First-principles data

When Ba₂SrLaRuZnO₈ in Amm2 is calculated with r²SCAN, the cell volume is 414.0 Å³ and the number of atoms in the cell is 28.

We ran LDA on 4H-Ag in P63/mmc and found that its cell volume (4 atoms) is 64.28 Å³.

We ran r2SCAN+U on MnScTiO₅ in P1̄ and found that its cell volume is 179.4 Å³ and its number of formula units Z is 2.

We ran LDA on Ti4Si2CN in P-3m1 and found that its cell volume is 96.91 Å³, its number of formula units Z is 1 and its volume per atom is 12.11 Å³.

When Bi₁₇W₃O₃₃ in P1 is calculated with r2SCAN+U, the cell volume is 853.8 Å³ and the number of formula units Z is 1.

We ran SevenNet-l3i5 (machine-learned potential) on HgSO4 in F-43m and found that its cell volume (Z = 4) is 631.7 Å³.

We ran r²SCAN on Cu3RuO4 in Pnnm and found that its cell volume (Z = 2) is 186.1 Å³.

When Ba3ScInN4 in P-1 is calculated with r²SCAN, the cell volume (36 atoms) is 735.1 Å³.

When Pb₃MgSe₂Te₂ in R3m is calculated with PET-MAD-S 1.6 (machine-learned potential), the cell volume (hexagonal axes, Z = 3) is 720.7 Å³.

When LaNiB4 in Cmmm is calculated with r²SCAN, the cell volume (24 atoms) is 262.8 Å³ and the volume per atom is 10.95 Å³.

When Zn2InNbN4 in Pmn21 is calculated with r²SCAN, the cell volume (Z = 2) is 211.8 Å³.

When CdB₂O₄ in P6₃ is calculated with r²SCAN, the cell volume is 489.4 Å³, the number of formula units Z is 8 and the volume per atom is 8.740 Å³.

We ran MACE-MPA-0 (machine-learned potential) on CaMg₃Ti₄O₁₂ in Pm and found that its cell volume (Z = 1) is 211.7 Å³.

When Zn₂As₂O₇ in C2/m is calculated with r²SCAN, the cell volume is 261.6 Å³ and the number of atoms in the cell is 22.

When Sc₃InGa₂N₆ in P3m1 is calculated with r²SCAN, the cell volume is 162.7 Å³ and the number of atoms in the cell is 12.

When Nb₁₁W in Immm is calculated with GGA-PBEsol, the cell volume (Z = 2) is 415.9 Å³.

When ZrSi₃ in Cmcm is calculated with r²SCAN, the cell volume (Z = 4) is 287.5 Å³ and the volume per atom is 17.97 Å³.

We ran LDA on Cd₂HgZnS₄ in R3m and found that its cell volume (hexagonal axes) is 550.4 Å³, its number of formula units Z is 3 and its volume per atom is 22.93 Å³.

When Gd₂TeS₂ in Immm is calculated with r²SCAN, the cell volume is 313.7 Å³ and the number of atoms in the cell is 10.

We ran HSEsol on Ba₃PtO₄ in Cmm2 and found that its cell volume is 1153 Å³, its number of atoms in the cell is 64 and its volume per atom is 18.01 Å³.

When Cs₂CdSnTeSe₃ in Cmc2₁ is calculated with HSE06, the cell volume (Z = 4) is 1161 Å³ and the volume per atom is 36.28 Å³.

We ran LDA on ZnSiN₂ in P6̄m2 and found that its cell volume (Z = 1) is 44.36 Å³ and its volume per atom is 11.09 Å³.

We ran PET-MAD-S 1.6 (machine-learned potential) on Rh₇Al in Fm3̄m and found that its cell volume (32 atoms) is 435.8 Å³.

We ran PET-OMAD-S (machine-learned potential) on MgTe in Cmc21 and found that its cell volume is 266.7 Å³ and its number of formula units Z is 4.